DFT results

AuI5Rb6 (C2/m) by r²SCAN+rVV10 -> n(Rb 4p) per atom summed over filled states 6.0, band center ε_4p − E_VBM of occupied Rb states -9.68 eV, n(Au 5d) per atom summed over filled states 10, band center ε_5d − E_VBM of occupied Au states -0.83 eV, n(I 5p) per atom summed over filled states 5.7, band center ε_5p − E_VBM of occupied I states -0.77 eV
UHSeI (R3m) by r²SCAN+rVV10 -> closest U–H contact distance 2.27 angstrom, closest U–Se contact distance 2.84 angstrom, closest H–I contact distance 3.06 angstrom
C3N6Y2 (C2/m), -4.5% biaxial strain in the (001) plane, other dimensions held by HSE -> calculated E_gap 3.45 eV
AlTe2Tl (C2/m) by r²SCAN+rVV10 -> atomic volume 32.2 Å3/atom
SrTa2O6 (P-31m) by HSE -> calculated minimum direct band gap 6.06 eV, calculated band-gap energy (incl. SOC) 6.01 eV, calculated Eg^dir (with SOC) 6.04 eV; vs measured: SrTa2O6 (orthorhombic, Pnma): band gap = 4.4 eV
amorphous Ge14Si6Te61Se19 by r²SCAN+rVV10 (remark: a learned potential made the glass) -> density (d) 5.062 g/cm³, Young modulus 18.234 GPa, mean coordination number 2.510, mean bond distance 2.613 angstrom, per-atom formation energy -0.021 eV atom⁻¹
N3PuTa (Pnma) by r²SCAN -> atomic volume 12.4 Å3/atom
HoO12P4Rb (P21/c) by r²SCAN (remark: 4f levels left out) -> formation energy relative to the convex hull 0.0 meV atom⁻¹, theoretical density 3.94 g/cm³
Co2NNi4 (Cmmm), double counting: fixed, bands: r2scan, kelvin: 600 by r²SCAN+DMFT at 600 K with a fixed double counting -> DMFT magnetic-ion character of the band-edge states (lesser of the two edge values, 0 if there is no gap or a broad band defines it) 0.00 %
AsIn2Pt3 (Cmcm) by r²SCAN -> calculated E_gap 0.00 eV
Cu2GaZr (P63/mmc) by r²SCAN -> E_f -0.37 eV atom⁻¹
Hg5Se4Te (R3m) by SevenNet-0 (machine-learned potential) -> atomic volume 32.0 Å3/atom
BaCaMgPSb (Cmc21), point defect Vac_Ca, in the growth that favours it most by r²SCAN+rVV10 with HSE06 band edges (remark: further charges may be stable) -> energy of defect formation with the Fermi level at the gap centre 2.73 eV
Mo5Ta4 (I4/mmm), point defect Nb_Ta, 1 in 12 by r²SCAN -> mean density of states in a window of roughly ±0.4 eV centred on EF 0.655 states/eV per atom
BaTiSi3O9 (P-6c2) by r²SCAN -> axial strain εa (%) at a volume strain of 1% 0.37, percent c-axis strain at 1% volumetric strain 0.26
BiInS2 (R3m) by r²SCAN+rVV10 -> highest lattice vibrational frequency 251 1/cm, highest LO phonon frequency at Γ 249 1/cm, average phonon frequency 122 1/cm, Debye characteristic temperature from the first moment of the phonon spectrum 235 K, zero-point energy 22.8 meV atom⁻¹
BaY2ZnO5 (Pnma), electrons by r²SCAN with spin–orbit coupling -> Seebeck coefficient S at T = 900 K and doping concentration 1e+18 cm⁻³ -690 μV/K, Seebeck coefficient S at T = 900 K and doping concentration 1e+19 cm⁻³ -492 μV/K, Seebeck coefficient S at T = 900 K and doping concentration 1e+20 cm⁻³ -295 μV/K, Seebeck coefficient S at T = 900 K and doping concentration 1e+21 cm⁻³ -107 μV/K
Ag2CaCl6Sn (R3) by r²SCAN -> lowest zone-center optical phonon frequency (negative if imaginary) 41.94 1/cm, ⟨ε∞⟩ 3.696, mean long-wavelength refractive index 1.923, optical anisotropy Δn (ne − no) -0.024
AsGaTi4 (P4/mcc) by r²SCAN -> elastic shear modulus 92.1 GPa, Young modulus 225 GPa, Poisson's ratio 0.22, theoretical density 5.76 g/cm³, incompressibility K 134 GPa, universal anisotropy 0.17
CoMnN2 (I-42d) by r²SCAN -> theoretical density 5.74 g/cm³, E_hull (compound itself excluded from the hull) 52 meV atom⁻¹, atomisation energy per atom 4.63 eV atom⁻¹, DOS at EF 0.27 per eV per atom
Au3Y4Zn (P4/mmm), point defect Sn_Zn, 1 in 4 by optB86b-vdW (remark: doubtful: it includes the strain energy of another functional's geometry) -> energy of substitution -0.61 eV
BBrN2Sr2 (R-3m) by r²SCAN -> n(B 2p) per atom summed over filled states 1.5, band center ε_2p − E_VBM of occupied B states -2.49 eV, n(N 2p) per atom summed over filled states 4.5, band center ε_2p − E_VBM of occupied N states -1.75 eV, n(Br 4p) per atom summed over filled states 5.7, band center ε_4p − E_VBM of occupied Br states -3.32 eV
Ag2CdO4 (I41/a) by r²SCAN+U -> bulk modulus B 123 GPa
S3SeSn2 (Pm) by HSE (remark: doubtful: it includes the strain energy of another functional's geometry) -> E_f -0.41 eV atom⁻¹
Ag2F2O6Se2Zr (Cmce), point defect Al_Zr, in equilibrium with the phases into which the crystal would decompose by r²SCAN with HSE06 band edges (remark: further charges may be stable) -> energy of defect formation with the Fermi level at the gap centre 1.75 eV
Zr3TaAl2C2 (P3m1) by r²SCAN (remark: metallic, and in good metals electrons carry most of the heat) -> B/G 1.39, longitudinal wave speed cL 6.54 km s⁻¹, S-wave velocity VS 3.96 km s⁻¹, mean sound velocity vm 4.38 km s⁻¹, TD 512 K, minimum lattice thermal conductivity κ_min 1.2 W m-1 K-1
Ca2YZn9 (R-3m) by r²SCAN -> Ca 3d projected DOS at the Fermi level (states/eV per Ca atom) 0.60, Y 4d projected DOS at the Fermi level (states/eV per Y atom) 0.99, Zn 3d projected DOS at the Fermi level (states/eV per Zn atom) 0.008
Mg5SeS4 (I4/mmm), N on S's site, site 4e at 0 0 0.3 by r²SCAN with HSE06 band edges -> E_ZPL (electron capture, initial charge 0) 2.82 eV, Franck-Condon shift dFC for capture of an electron by a center of charge 0 1.13 eV, mean phonon energy Eph for capture of an electron by the 0 charge state 34 meV, Huang–Rhys factor (lower bound) for electron capture in the 0 charge state 33.1, classical electron capture barrier ΔEb (initial charge 0) 0.64 eV, PL peak position for radiative electron capture by the 0 charge state 1.70 eV
Cr5Ga2Hf (P-4m2) by MACE-MPA-0 (machine-learned potential) -> C44 80.35 GPa, Poisson's ratio (Hill) 0.264, longitudinal sound velocity vl (polycrystalline) 5.582 km s⁻¹, transverse wave speed cT in a polycrystalline solid 3.163 km s⁻¹, θD from elastic constants 440.1 K
α-Mg3Sb2 by r²SCAN+rVV10 -> mean phonon frequency ⟨ω⟩ for Mg atoms 191 1/cm, mean phonon frequency ⟨ω⟩ for Sb atoms 101 1/cm
amorphous Mg50Zr50 oxide by r²SCAN+rVV10 (remark: a learned potential made the glass) -> Cahill–Pohl κ_min at 300 K 1.2 W m-1 K-1, Cahill minimum lattice thermal conductivity κ_min at high temperature 1.4 W m-1 K-1, longitudinal sound speed cL 6.44 km s⁻¹, transverse speed of sound 3.43 km s⁻¹
Pd2PtZn6 (C2/m), -0.75% biaxial strain in the (001) plane by r²SCAN -> first-shell Pd bond distance (max.) 2.866 angstrom, out-of-plane strain normal to (001) 1.234 %